Computed values

| compound | symmetry | functional | computed fundamental gap at the DD-RSH-CAM level [eV] |
|---|---|---|---|
| Ba3H2Si2O6 | R-3m | DD-RSH-CAM | 7.65 |